Q: What does r²SCAN give for K3IrO4 (I4/mmm, no. 139)?
A: The m_e* is 1.60 m0.

Task: estimate the r²SCAN + SOC result for BaMn2(P2O7)2 (P-1, no. 2).
Answer: MAE per unit volume 0.81 MJ/m³ and MAE 0.72 meV per magnetic atom

Q: What does r²SCAN shifted to the HSE06 gap give for PbLa2S4 (I-42d, no. 122)?
A: The real part of the refractive index at 589 nm with the electric field perpendicular to c is 3.08 and the refractive index at 589 nm for light polarized along c is 3.01.

Task: estimate the r²SCAN shifted to the HSE06 gap result for La2ScCrS6 (P21/c, no. 14).
Answer: static index of refraction (electronic only) 2.75, high-frequency relative permittivity 7.54, real part of the complex refractive index at 589 nm 3.13, long-wavelength birefringence 0.068, Δn at 589 nm 0.182 and direct absorption onset at α = 1 μm⁻¹ 2.18 eV

Task: estimate the r²SCAN result for KInAs2O7 (P-1, no. 2).
Answer: m_e* 0.46 m0

Q: What does r²SCAN give for Eu3Si2S8 (R-3c, no. 167)?
A: The average volume per atom is 23.7 Å³/atom.

Q: What does r²SCAN give for Zr10Si3Sb3 (P-62m)?
A: The reflectance (λ = 450 nm) is 49 %, the reflectance (λ = 550 nm) is 48 %, the reflectance (λ = 633 nm) is 51 % and the reflectance (λ = 650 nm) is 52 %.

Q: What does r²SCAN+U give for Cu3B6O12·H2O (Fdd2, no. 43)?
A: The per-atom electron population of the occupied O(2p) states is 5.0 and the occupied O 2p band centre relative to the VBM is -3.68 eV.

Q: What does r²SCAN+rVV10 give for MnTe5 (Cmmm, no. 65)?
A: The Mn–Te nearest-neighbor distance is 2.82 angstrom and the shortest Te–Te bond length is 3.01 angstrom.

Task: estimate the r²SCAN result for Pd2InGe (P21/m).
Answer: average volume per atom 18.2 Å³/atom

Task: estimate the HSE result for the (11-20) surface plane of NiAgBi2 (P-3m1, no. 164) (12.9 Å thick) (remark: doubtful).
Answer: D(E) averaged from about 0.2 eV below to about 0.2 eV above E_F 0.336 states/eV per atom

Task: estimate the r²SCAN result for YPdGa4 (Cmcm, no. 63).
Answer: Y 4d partial density of states at the Fermi level per eV per Y atom 0.41, Pd 4d partial density of states at the Fermi level per eV per Pd atom 0.14, Ga 4s partial density of states at the Fermi level per eV per Ga atom 0.044 and Ga 4p partial density of states at the Fermi level per eV per Ga atom 0.19